Simulation summary

When Ba3Nb4O12 (Im-3m) is calculated with DFT (r2SCAN), the total spin moment per formula unit is 0.00 μB.

When SmIr3B (Pm-3m) is calculated with DFT (LDA) (remark: another spin order may be lower), the total spin moment per formula unit is 5.09 μB.

When Ni2CoWO6 (R3) is calculated with DFT (r2SCAN) (remark: the magnetic order is undecided), the total spin moment per formula unit is 3.0 μB.

We ran r2SCANh on Ga2TeSe2 (I41md) and found that its total spin moment per formula unit is 0.00 μB.

When CoCu6 (Fmmm) is calculated with DFT (PBEsol) (remark: another spin order may be lower), the total spin moment per formula unit is 1.51 μB.

When Ti2TaSn (Cmcm) is calculated with DFT (r2SCAN), the total spin moment per formula unit is 0.00 μB.

When CeYSe3 (Cmcm) is calculated with r2SCAN+rVV10, the total spin moment per formula unit is 1.0 μB.

When Ba2BiF (P4/nmm) is calculated with r2SCAN+rVV10, the total spin moment per formula unit is 0.00 μB.

When Hf3Ir3Co3Al2In (Imm2) is calculated with DFT (r2SCAN) (remark: another spin order may be lower), the total spin moment per formula unit is 3.00 μB.

When Co3Al2Si3O12 garnet is calculated with B3LYP (remark: in its own antiferromagnetic order), the total spin moment per formula unit is 0.00 μB.

When LiCaSn (P-6m2) is calculated with DFT (r2SCAN), the total spin moment per formula unit is 0.00 μB.

When Hf2VS2Se3Te (Cm) is calculated with optPBE-vdW (remark: another spin order may be lower), the total spin moment per formula unit is 1.25 μB.

When Sc2TiPd4SbTe3 (P-42m) is calculated with DFT (r2SCAN), the total spin moment per formula unit is 0.00 μB.

We ran DFT (r2SCAN) on Ni5Si2B (I4/mcm) and found that its total spin moment per formula unit is 0.00 μB.

We ran optB86b-vdW on Ta6VCr2Co3 (Immm) (remark: another spin order may be lower) and found that its total spin moment per formula unit is 2.37 μB.

We ran r2SCAN+rVV10 on LaRhH5 (Immm) and found that its total spin moment per formula unit is 0.00 μB.